Calculated properties

Crystal & Space group & System & Method & Cubic force at classical thermal amplitudes (% of harmonic) & 4ph percentage of the scattering rate of heat-carrying modes & Percentage of κ$_{lat}$ carried by phonon coherences \\
\hline
monoclinic Mg$_{3}$Ba$_{2}$H$_{10}$ & C2/m & evaluated at temperature T = 300 K & DFT (r2SCAN) & 21 & 8 & 8 \\
tetragonal Al$_{2}$Sm$_{2}$SrO$_{7}$ & I4/mmm & evaluated at temperature T = 300 K & DFT (r2SCAN) & 11 & 15 & 10 \\
Ga2(HPO3)3 & P63/m & at 300 K & DFT (r2SCAN) & 14 & 22 & 10 \\
MnTeO3 & Pnma & at 300 K & r2SCAN+U & 16 & 9 & 19 \\